Compound & Space group & Theory & Temperature from which it is stable by SCPH in a potential corrected to PBEsol [K] & Static frequency of the softest mode that doubles the cell at 300 K by SCPH in a potential corrected to PBEsol [cm⁻¹] & Static frequency of the lowest optical mode at Γ at 300 K by SCPH in a potential corrected to PBEsol [cm⁻¹] & Lowest static frequency in the superlattice at 300 K by SCPH in a potential corrected to PBEsol [cm⁻¹] & Volume at 300 K by SCPH in a potential corrected to PBEsol [Å³ per atom] & Anharmonicity σ at 300 K by SCPH as relaxed by a learned potential corrected to PBEsol \\
\hline
K$_3$CoF$_6$ & Fm-3m & self-consistent phonons (a learned potential corrected by PBEsol, on DFT's structure as the potential relaxed it when warm) & 740 & -40 & -39 & -40 & 16.02 & 0.37 \\